Simulation summary

We ran r2SCAN+rVV10 on 2H-TaSe2 and found that its percent change of axes for 1 percent of volume (a) is 0.14 and its percent change of axes for 1 percent of volume (c) is 0.73.
We ran r2SCAN+U on Mg4MnO5 [C2/m, #12] and found that its percent change of axes for 1 percent of volume (a) is 0.32, its percent change of axes for 1 percent of volume (b) is 0.34 and its percent change of axes for 1 percent of volume (c) is 0.33.
We ran r²SCAN on chalcopyrite BeSnAs2 and found that its percent change of axes for 1 percent of volume (a) is 0.33 and its percent change of axes for 1 percent of volume (c) is 0.33.
When CuCdAlTe3 [Cm, #8] is calculated with r2SCAN+rVV10, the percent change of axes for 1 percent of volume (a) is 0.33, the percent change of axes for 1 percent of volume (b) is 0.35 and the percent change of axes for 1 percent of volume (c) is 0.32.
We ran r²SCAN on CaIrO3-type MgGeO3 and found that its percent change of axes for 1 percent of volume (a) is 0.29, its percent change of axes for 1 percent of volume (b) is 0.39 and its percent change of axes for 1 percent of volume (c) is 0.32.
We ran r2SCAN+rVV10 on 2H-SnS2 and found that its percent change of axes for 1 percent of volume (a) is 0.09 and its percent change of axes for 1 percent of volume (c) is 0.83.
We ran r²SCAN on BaIrIn4 [Pmma, #51] and found that its percent change of axes for 1 percent of volume (a) is 0.33, its percent change of axes for 1 percent of volume (b) is 0.17 and its percent change of axes for 1 percent of volume (c) is 0.50.
When ordered ZnSe0.5S0.5 [R3m, #160] is calculated with r²SCAN, the percent change of axes for 1 percent of volume (a) is 0.34 and the percent change of axes for 1 percent of volume (c) is 0.33.
When Zr2N2Se [P63/mmc, #194] is calculated with r²SCAN, the percent change of axes for 1 percent of volume (a) is 0.31 and the percent change of axes for 1 percent of volume (c) is 0.38.
We ran r²SCAN on HfFe4Al8 [I4/mmm, #139] and found that its percent change of axes for 1 percent of volume (a) is 0.34 and its percent change of axes for 1 percent of volume (c) is 0.32.
We ran r²SCAN on ordered Sr0.75Ca0.25CuO2 [Pmmm, #47] (remark: In frozen waves, with the same functional and other k-points, the mode nearest to the one at 484 cm⁻¹ lies at 505, so that frequency is doubtful) and found that its percent change of axes for 1 percent of volume (a) is 0.54, its percent change of axes for 1 percent of volume (b) is 0.23 and its percent change of axes for 1 percent of volume (c) is 0.23.
When Ta2S3 [P6322, #182] is calculated with r²SCAN, the percent change of axes for 1 percent of volume (a) is 0.32 and the percent change of axes for 1 percent of volume (c) is 0.36.
When TiCo6Ge6 [P6/mmm] is calculated with r²SCAN, the percent change of axes for 1 percent of volume (a) is 0.38 and the percent change of axes for 1 percent of volume (c) is 0.23.
When MgHg2S3 [Imm2, #44] is calculated with r2SCAN+rVV10, the percent change of axes for 1 percent of volume (a) is 0.31, the percent change of axes for 1 percent of volume (b) is 0.32 and the percent change of axes for 1 percent of volume (c) is 0.37.
When ordered Hf0.5Zr0.5O2 [I41md, #109] is calculated with r²SCAN, the percent change of axes for 1 percent of volume (a) is 0.40 and the percent change of axes for 1 percent of volume (c) is 0.20.
When ZrNbP [Pnma, #62] is calculated with r²SCAN, the percent change of axes for 1 percent of volume (a) is 0.33, the percent change of axes for 1 percent of volume (b) is 0.33 and the percent change of axes for 1 percent of volume (c) is 0.34.
We ran r²SCAN on TiFe6Ge6 [P6/mmm] and found that its percent change of axes for 1 percent of volume (a) is 0.34 and its percent change of axes for 1 percent of volume (c) is 0.31.
When Be2GeSiP4 [I-4] is calculated with r²SCAN, the percent change of axes for 1 percent of volume (a) is 0.34 and the percent change of axes for 1 percent of volume (c) is 0.32.
When orthorhombic PbBr2 is calculated with r2SCAN+rVV10, the percent change of axes for 1 percent of volume (a) is 0.42, the percent change of axes for 1 percent of volume (b) is 0.13 and the percent change of axes for 1 percent of volume (c) is 0.44.
We ran r²SCAN on YPtGa [Pnma, #62] and found that its percent change of axes for 1 percent of volume (a) is 0.50, its percent change of axes for 1 percent of volume (b) is 0.24 and its percent change of axes for 1 percent of volume (c) is 0.26.
When BaRh2Ge2 [I4/mmm, #139] is calculated with r²SCAN, the percent change of axes for 1 percent of volume (a) is 0.12 and the percent change of axes for 1 percent of volume (c) is 0.77.
We ran r²SCAN on NbSiO4 [I41/amd] and found that its percent change of axes for 1 percent of volume (a) is 0.42 and its percent change of axes for 1 percent of volume (c) is 0.16.
When CoRu [Pmma] is calculated with r²SCAN, the percent change of axes for 1 percent of volume (a) is 0.30, the percent change of axes for 1 percent of volume (b) is 0.38 and the percent change of axes for 1 percent of volume (c) is 0.32.
We ran r²SCAN on La3NS3 [Pnma, #62] and found that its percent change of axes for 1 percent of volume (a) is 0.66, its percent change of axes for 1 percent of volume (b) is -0.02 and its percent change of axes for 1 percent of volume (c) is 0.36.